Computed values

According to DFT-r2SCAN, Ni8Ru in I4/mmm has an energy above hull of 35 meV/atom, a cohesive energy of 4.80 eV/atom, a states at Fermi level of 0.78 per eV per atom, an unenhanced Sommerfeld coefficient of 16.47 mJ/(mol K²) and a density of 9.58 g/cm³. At the PBEsol+DMFT level, the La2CoPtGe4 (010) surface in Amm2 (4.3 Å thick) shows an electronic heat capacity coefficient γ of 14.128 mJ/(mol K²). At the PBEsol+DMFT level, LuCu6O8 in Fm-3m shows an electronic heat capacity coefficient γ of 128.78 mJ/(mol K²). At the r2SCAN+rVV10 level, amorphous 68Al2O3·32Lu2O3 (remark: a learned potential made the glass) shows a vibrational entropy at 300 K of 2.02 k_B per atom and a zero-point energy of 80.3 meV/atom. At the r2SCAN, harmonic level, HfTa3C4 in R-3m shows a ratio of the lowest phonon gap's upper edge to its lower (1 if there is no gap) by r2SCAN of 2.48, a zero-point energy by r2SCAN of 68.8 meV per atom and a vibrational entropy at 298 K by r2SCAN of 167.2 J/(mol K). At the PBEsol+DMFT level, MgTaRu2 in Fm-3m shows an electronic heat capacity coefficient γ of 6.740 mJ/(mol K²). According to DFT-r2SCAN, AgZn4Ga in F-43m has an energy above hull of 97 meV/atom, a cohesive energy of 1.86 eV/atom, a states at Fermi level of 0.24 per eV per atom, an unenhanced Sommerfeld coefficient of 3.36 mJ/(mol K²) and a density of 7.83 g/cm³. According to DFT-r2SCAN, HfZn2Si in P4/mmm has an energy above hull of 107 meV/atom, a cohesive energy of 3.81 eV/atom, a states at Fermi level of 0.28 per eV per atom, an unenhanced Sommerfeld coefficient of 2.64 mJ/(mol K²), a density of 9.10 g/cm³ and a formation energy with spin-orbit coupling of -0.320 eV/atom. At the r2SCAN+rVV10 level, a-(SnO2)0.726(In2O3)0.117(ZnO)0.156 (remark: a learned potential made the glass) shows a vibrational entropy at 300 K of 2.48 k_B per atom and a zero-point energy of 66.1 meV/atom. According to DFT-r2SCAN, CaCo9Si4 in I4/mcm has an energy above hull of 10 meV/atom, a cohesive energy of 4.84 eV/atom, a states at Fermi level of 0.37 per eV per atom, an unenhanced Sommerfeld coefficient of 12.3 mJ/(mol K²) and a density of 6.71 g/cm³. At the DFT-r2SCAN level, NbIr3Al2 in P4/mmm shows an energy above hull of 0.0 meV/atom, a cohesive energy of 6.77 eV/atom, a states at Fermi level of 0.28 per eV per atom, an unenhanced Sommerfeld coefficient of 3.96 mJ/(mol K²), a density of 14.09 g/cm³ and a formation energy with spin-orbit coupling of -0.924 eV/atom. At the DFT-r2SCAN level, Mg4ZrZn5 in P4/mmm shows an energy above hull of 68 meV/atom, a cohesive energy of 2.12 eV/atom, a states at Fermi level of 0.31 per eV per atom, an unenhanced Sommerfeld coefficient of 7.3 mJ/(mol K²) and a density of 4.90 g/cm³.